| Compound | Symmetry | Case | Method | Remark | Result | measured |
|---|---|---|---|---|---|---|
| a-Se0.6Si0.19In0.14As0.07 | - | - | DFT (r2SCAN) | a learned potential made the glass | static k value 9.893 | - |
| C4H12I4N2 | P-1, no. 2 | at 9 GPa | HSE06+D3 | - | electron effective mass 0.74 m₀ | - |
| ScCuZn | P-6m2, no. 187 | - | DFT (r2SCAN) | - | energy width ΔE of the hyperbolic window 0.00 eV; interband ε_2 averaged over 800–2500 nm 44 | - |
| beta-erbium dihydride | - | - | DFT (r2SCAN) | - | imaginary dielectric function ε_2 (interband only) at 0.5 eV 0.00; imaginary dielectric function ε_2 (interband only) at 0.75 eV 0.00; imaginary dielectric function ε_2 (interband only) at 1 eV 0.00; imaginary dielectric function ε_2 (interband only) at 1.25 eV 0.00; imaginary dielectric function ε_2 (interband only) at 1.5 eV 0.00; imaginary dielectric function ε_2 (interband only) at 2 eV 0.00 | - |
| C3H6N2S | P21/c | at 1 GPa | HSE06+D3(BJ) | doubtful: the cells may differ in a second way, such as a distortion that only some of them made, so their differences needn't come from the stated change | theoretical band-gap energy 4.81 eV | - |
| (013)-oriented Fe13Pt3 surface | Amm2, no. 38 | - | DFT (r2SCAN) | - | surface formation energy 2.28 J/m^2 | - |
| (123)-oriented LiCuP2N4 surface | I-4, no. 82 | - | DFT (r2SCAN) | may be polar | surface formation energy 2.05 J/m^2 | - |
| Sc2NiPt2Zn | Ibam, no. 72 | - | DFT (r2SCAN) | - | ε′(633 nm) -2.6; imaginary part of the dielectric function at 633 nm 24 | - |
| Sr2Pd3ZnSb4 | P-4m2, no. 115 | - | DFT (r2SCAN) | - | R(450 nm) 40 %; R(550 nm) 33 %; R(633 nm) 38 %; R(650 nm) 39 % | - |
| CaCu5-type YbCu5 | - | - | DFT (r2SCAN) | - | first-neighbor distance r(Cu–Cu) 2.47 Å; nearest-neighbour Yb–Cu distance 2.89 Å | - |
| TaNb2B6 | P6/mmm, no. 191 | - | DFT (r2SCAN) | - | volume per atom 9.2 Å^3/atom | - |
| LaCoCuGe2 | I-4m2, no. 119 | - | DFT (r2SCAN) | - | K_0 103 GPa | - |
| KLiTmF5 | P2_1/c, no. 14 | - | DFT (r2SCAN) | - | elastic constant C46 0.0 GPa | - |
| BeCu | Pm-3m, no. 221 | - | DFT (LDA) | - | N(E) within ~0.2 eV of E_F 0.244 states/eV per atom; ⟨v_F⟩ 11.25 10⁵ m/s | - |
| CaMgAgZn | F-43m | - | DFT (r2SCAN) | - | Drude plasma frequency 6.45 eV; square root of the mean-square Fermi velocity 8.24 ×10⁵ m/s; electrical resistivity times electron MFP 10.2 ×10⁻¹⁶ Ω m² | - |
| SiC (carborundum) | P4_2/mnm, no. 136 | -2% uniaxial strain parallel to [100] | TASK | - | theoretical minimum direct band gap 3.660 eV | unstrained SiC (3C, F-43m): smallest direct gap = 6.0 eV (298 K) |
| BaSrPI | R3m | - | r²SCAN+rVV10 | - | electron effective mass 0.47 m₀ | - |
| EuAu2GaAl | P4/nmm | - | DFT (r2SCAN) | - | unsigned on-site spin magnetic moment (Eu, w/ SOC) 6.77 Bohr magnetons | - |
| CsCe2NiS5 | Immm, no. 71 | - | DFT (r2SCAN) | - | V_zz(Cs) 5.43 ×10²¹ V/m²; (V_xx − V_yy)/V_zz at the Cs site 0.86; size of the Cs NMR quadrupolar coupling C_Q 0.451 MHz; highest-frequency Cs NQR line 0.089 MHz; V_zz(Ni) -7.98 ×10²¹ V/m²; (V_xx − V_yy)/V_zz at the Ni site 0.20 | - |
| Ba2CaReO6 | P-1, no. 2 | - | DFT (r2SCAN) | - | nearest-neighbour Re–O distance 1.92 Å; nearest-neighbour Ca–O distance 2.28 Å; nearest-neighbour Ba–O distance 2.84 Å | - |
| beta-silver aluminium oxide | - | Pb_Al, 1 in every 8 substituted | DFT (r2SCAN) | - | lattice parameter a 5.522 Å; unit-cell parameter b 7.019 Å; c-axis length 5.489 Å; mean dopant–neighbour distance over the 4 closest atoms 2.149 Å; relative change in mean atomic volume 4.406 % | - |
| Cu3Ag2In8 | Cmmm, no. 65 | - | DFT (r2SCAN) | - | energy width ΔE of the hyperbolic window 0.00 eV; interband ε_2 averaged over 800–2500 nm 49 | - |
| Si3PH9 | P2_1/c, no. 14 | - | r²SCAN+rVV10 | - | average Bader charge of Si 2.61 e; average Bader charge of P -1.74 e; average Bader charge of H -0.68 e | - |
| Ca2CuAuSb2 | Pm | - | DFT (r2SCAN) | - | formation energy from the elements -0.81 eV per atom | - |
| Ca2Ti3Ge4 | P2_1/c, no. 14 | - | DFT-PBEsol | - | rigidity modulus 61 GPa; tensile modulus 150 GPa | - |
| a-Ti0.73Bi0.27O1.87 | - | - | r²SCAN+rVV10 | a learned potential made the glass | optical relative permittivity ε_opt 5.53; ε_static 37.6 | - |
| Hf2TeS6 | C2/m | - | r²SCAN+rVV10 | - | elastic constant C11 47.7 GPa; elastic constant C12 18.9 GPa; elastic constant C13 40.5 GPa; elastic constant C22 133 GPa; elastic constant C23 18.0 GPa; elastic constant C33 61.6 GPa | - |
| Mn2InO5 | Pbam, no. 55 | - | r²SCAN+U | - | magnetic moment 0.00 μB/atom | - |
| Ag2HgSnTe2S2 | C2 | - | HSE06 + SOC | - | Seebeck coefficient S of the undoped material at 300 K -613 μV K⁻¹; Seebeck coefficient S of the undoped material at 600 K -354 μV K⁻¹; Seebeck coefficient S of the undoped material at 900 K -243 μV K⁻¹ | - |
| HfZrPd6 | P6_3/mmc, no. 194 | - | DFT (r2SCAN) | - | imaginary dielectric function ε_2 (interband only) at 0.5 eV 9.5; imaginary dielectric function ε_2 (interband only) at 0.75 eV 8.5; imaginary dielectric function ε_2 (interband only) at 1 eV 13; imaginary dielectric function ε_2 (interband only) at 1.25 eV 16; imaginary dielectric function ε_2 (interband only) at 1.5 eV 18; imaginary dielectric function ε_2 (interband only) at 2 eV 29 | - |
| Ca2RhIr4B4 | Fmmm, no. 69 | - | DFT (r2SCAN) | - | V_zz(Ca) -2.91 ×10²¹ V/m²; (V_xx − V_yy)/V_zz at the Ca site 0.83; size of the Ca NMR quadrupolar coupling C_Q 2.87 MHz; highest-frequency Ca NQR line 0.570 MHz; V_zz(Rh) 7.42 ×10²¹ V/m²; (V_xx − V_yy)/V_zz at the Rh site 0.69 | - |
| Ru(0001) on MgGa2O4(001) (spinel structure) | - | - | r²SCAN+rVV10 | this method failed a lab check: a work of adhesion's change between two substrates | ideal work of separation 1.31 J/m^2; work of adhesion (capped at twice the metal surface energy) 1.31 J/m^2; wetting angle 127 deg | - |